compound & case & theory & Seebeck coefficient at 900 K and a carrier concentration of 1e+18 cm⁻³ [uV/K] & Seebeck coefficient at 900 K and a carrier concentration of 1e+19 cm⁻³ [uV/K] & Seebeck coefficient at 900 K and a carrier concentration of 1e+20 cm⁻³ [uV/K] & Seebeck coefficient at 900 K and a carrier concentration of 1e+21 cm⁻³ [uV/K] \\
\hline
paraelectric antimony sulphoiodide & electrons in the conduction band & HSE06 with spin–orbit coupling & -644 & -446 & -250 & -80 \\